Computed values

LaCoGe3 (space group I4mm) by vdW-DF3-opt2 → cell volume V (Z = 2) 185.4 Å³, volume per atom 18.54 Å³
RbAgO₂ (space group #63) by r²SCAN → cell volume V (16 atoms) 338.7 Å³
CuAu-type NiPt by AM05 → cell volume V (Z = 1) 25.56 Å³, volume per atom 12.78 Å³
KCdN3O6 (space group R3) by vdW-DF-cx → cell volume V (hexagonal axes, 33 atoms) 451.8 Å³, volume per atom 13.69 Å³
Ba₃ZrTi₂O₉ (space group #25) by rigid-ion Morse (force field) (remark: doubtful) → cell volume V (15 atoms) 203.0 Å³
Ce2Pt4ZnPb3 (space group P-4m2) by PBEsol → cell volume V (Z = 1) 216.4 Å³
InAl3 (space group P-6m2) by PBEsol → cell volume V 75.06 Å³, number of formula units Z 1
LaCu3O6 (space group I41/a) by r²SCAN → cell volume V (80 atoms) 986.4 Å³, volume per atom 12.33 Å³
Cd₅(SH)S₄Cl (space group #31) by HSE06+D3 → cell volume V 1087 Å³, number of formula units Z 4
Ag₃Rh₃Co₆Al₄ (space group #8) by PBEsol → cell volume V 415.6 Å³, number of formula units Z 2, volume per atom 12.99 Å³
wurtzite InN (space group P63mc) by r²SCAN+D4 → cell volume V (Z = 2) 61.84 Å³
CaMg2Hf9N3 (space group P-3m1) by r²SCAN → cell volume V 272.0 Å³, number of formula units Z 1
B2 HfCo by r²SCAN+rVV10 → cell volume V (2 atoms) 31.46 Å³
InAlPSb (space group #17) by optPBE-vdW → cell volume V 226.0 Å³, number of atoms in the cell 8, volume per atom 28.25 Å³
CsTl3Cl4 (space group I4mm) by r²SCAN+rVV10 → cell volume V 473.4 Å³, number of formula units Z 2
MgCd₂ZnTe₄ (space group #121) by HSE06 → cell volume V 534.2 Å³, number of formula units Z 2